First-principles data

Nb4Mn5Al [P4/mmm] by DFT-r2SCAN -> stiffness matrix element C11 311 GPa, stiffness matrix element C12 110 GPa, stiffness matrix element C13 118 GPa, stiffness matrix element C33 241 GPa, stiffness matrix element C44 84.6 GPa, stiffness matrix element C66 79.4 GPa